Sm(0001)/CdAs2(100) | r2SCAN+rVV10 (remark: this method failed a lab check: work of separation) | work of separation (WoS) 5.15 J/m^2